First-principles data

| Crystal | Symmetry | Theory | Remark | Result |
|---|---|---|---|---|
| CuGa3Cr8Se16 | No. 115 | r²SCAN | - | net magnetic moment 25.37 μB/formula unit |
| CsSc2OTe2 | P4/mmm | r²SCAN | - | total magnetic moment 0.00 μB/formula unit |
| Sm3SbO7 | Cmcm | r²SCAN | 4f moments left out | net moment 0.00 μB/formula unit |
| MnIn2O4 | Fd-3m | r2SCAN+U | - | total spin moment 0.00 μB per formula unit |